First-principles data

According to r²SCAN, Sc3P2 in Pnma has a plasma energy (a) of 1.4 eV, a plasma energy (b) of 2.8 eV and a plasma energy (c) of 1.4 eV.